DFT results

r2SCAN and r2SCAN+rVV10 predicts that Sb4Se3S3 in Pmc21 (remark: signs depend on the cell's orientation) has an ionic contribution to the electro-optic coefficient r$_{42}$ of 2.59 pm/V, an ionic contribution to the electro-optic coefficient r$_{51}$ of 2.62 pm/V, an ionic contribution to the electro-optic coefficient r$_{23}$ of 0.17 pm/V, an ionic contribution to the electro-optic coefficient r$_{33}$ of -0.19 pm/V and an ionic contribution to the electro-optic coefficient r$_{13}$ of -0.02 pm/V.

r2SCAN predicts that B2 RuGa in Pm-3m has a root mean square electron velocity on the Fermi surface of 0.58 ×10⁶ m/s, a logarithmic average phonon frequency ω$_{log}$ of 15 meV, a ħω̄_2 of 16 meV, a λ⟨ω²⟩ of 130 meV², a median phonon energy weighted by α²F(ω)/ω of 15 meV and a highest phonon energy ħω_max of 32 meV.

r2SCAN gives CoIrZnGe in F-43m an optical dielectric constant (real part, 633 nm) of -4.2 and an ε$_{2}$ at 633 nm of 24.

r2SCAN predicts that Fe4CoGa in P4/mmm has a shear modulus μ of 57 GPa.

r2SCAN gives Fe$_{2}$Si (diiron silicide) in No. 164 a shear modulus μ of 149 GPa and a Young modulus of 370 GPa.

r2SCAN+rVV10 predicts that NH$_{4}$TlCl$_{3}$ in No. 1 has a hydrogen 1s occupation number per atom of 0.5, a centroid of the occupied H 1s PDOS (E$_{VBM}$ = 0) of -7.77 eV, a chlorine 3p occupation number per atom of 5.5 and a centroid of the occupied Cl 3p PDOS (E$_{VBM}$ = 0) of -1.47 eV.

r2SCAN+U predicts that the (110) surface of Mn$_{2}$Bi$_{2}$O$_{7}$ in No. 227 has a surface ionization potential (IP) of 5.75 eV.

r2SCAN gives Y5RhIn2 in Pbam an ε$_{2}$ at 0.5 eV excluding the intraband (Drude) term of 68, an ε$_{2}$ at 0.75 eV excluding the intraband (Drude) term of 38, an ε$_{2}$ at 1 eV excluding the intraband (Drude) term of 33, an ε$_{2}$ at 1.25 eV excluding the intraband (Drude) term of 28, an ε$_{2}$ at 1.5 eV excluding the intraband (Drude) term of 21 and an ε$_{2}$ at 2 eV excluding the intraband (Drude) term of 16.

r2SCAN gives Zn$_{3}$Cu$_{2}$Zr in No. 191 a plasma frequency of 4.6 eV, a root mean square electron velocity on the Fermi surface of 0.62 ×10⁶ m/s, a sum of the spin-up and spin-down DOS at the Fermi energy of 0.30 per eV per atom, a total e–ph coupling constant of 0.49, a transport electron-phonon coupling constant of 0.48 and an energy below which phonons contribute 50% of the transport coupling constant λ$_{tr}$ of 9.7 meV.

PBEsol gives Al$_{4}$Ni$_{2}$IrCu in No. 25 a softest optical mode frequency at q = 0 (negative if unstable) of 46.56 cm^-1, a total EPC strength λ of 0.290 and an electron mean free path λ (300 K) of 14.42 nm.

In experiments on Sr3Al2O6 (Pa-3), the band gap is 6.3 eV. HSE06 predicts that Sr$_{3}$Al$_{2}$O$_{6}$ (tristrontium aluminate) in No. 139 has a theoretical minimum direct band gap of 3.86 eV and a theoretical SOC-corrected band gap of 3.65 eV.

r2SCAN+U gives MoSc$_{2}$K$_{3}$O$_{6}$ in No. 12 a theoretical energy band gap of 2.93 eV.